Computed values

YGa4BN6 (space group P3m1) was studied in PBEsol, where its unit cell volume equals 137.1 Å³ and its number of formula units Z equals 1.